Simulation summary

B2 RhAl (space group Pm-3m) by r2SCAN → density 8.17 g cm⁻³, energy above the convex hull of competing phases -177 meV atom⁻¹, E_coh 5.68 eV per atom, electronic DOS g(EF) 0.22 per eV per atom; vs experiment: density 8.1 g/cm³ (X-ray)
hexagonal CoTiP (space group P-62m) by r2SCAN → incompressibility 215 GPa